DFT results

We ran r2SCAN on Ag5Al2F12 [C2/m] and found that its mean on site force constant (Ag) is 86 N/m, its mean on site force constant (Al) is 373 N/m and its mean on site force constant (F) is 119 N/m.